- cubic Sn$_{3}$Cs$_{4}$I$_{12}$ (space group Im$\bar{3}$m): r2SCAN+rVV10 cell volume V (38 atoms) 1708 Å³, volume per atom 44.96 Å³
- monoclinic Bi$_{3}$Ca$_{6}$P (space group P2$_{1}$/c): r2SCAN+rVV10 cell volume 676.2 Å³, number of formula units Z 2
- rock-salt CsCl (space group Fm-3m): MACE-MPA-0 (machine-learned potential) cell volume 349.7 Å³, number of atoms in the cell 8
- 1T-chromium ditelluride: rVV10 cell volume V 80.39 Å³, number of atoms in the cell 3, volume per atom 26.80 Å³
- monoclinic ordered Cd$_{0.75}$Zn$_{0.25}$S (space group Cm): GGA-PBE conventional cell volume (32 atoms) 779.6 Å³
- KNb3O8 (space group Cmcm): r²SCAN volume of the unit cell 726.2 Å³, number of atoms in the cell 48
- trigonal Y$_{3}$As$_{2}$Bi (space group P$\bar{3}$m1): SevenNet-0 (machine-learned potential) volume of the unit cell 161.5 Å³, number of formula units Z 1
- Bi2SI (space group R-3m): r2SCAN+rVV10 unit cell volume (hexagonal axes, 24 atoms) 819.6 Å³
- antiperovskite PbCa$_{3}$O (space group Pm$\bar{3}$m): r2SCAN+rVV10 conventional cell volume (Z = 1) 111.8 Å³
- hexagonal AuSc$_{3}$Y$_{3}$Si$_{2}$ (space group P$\bar{6}$2m): GGA-PBEsol unit cell volume 201.2 Å³, number of formula units Z 1
- CsAuO2 (space group Pmma): r2SCANh unit cell volume 211.0 Å³, number of formula units Z 2
- Pt5Ag4 (space group I4/mmm): r²SCAN unit cell volume (Z = 2) 288.2 Å³
- trigonal CdV$_{4}$C$_{2}$ (space group P$\bar{3}$m1): r²SCAN volume of the conventional unit cell (Z = 2) 169.0 Å³, volume per atom 12.07 Å³
- trigonal Ir$_{2}$Si$_{3}$ (space group P$\bar{3}$m1): r²SCAN unit-cell volume 72.45 Å³, number of atoms in the cell 5
- orthorhombic ZrSiO$_{4}$ (zirconium silicate) (space group Cmmm): GGA-PBEsol unit cell volume 123.5 Å³, number of formula units Z 2
- rhombohedral Cu$_{6}$Ni (space group R$\bar{3}$): GFN1-xTB (tight binding) unit cell volume (hexagonal axes) 285.5 Å³, number of atoms in the cell 21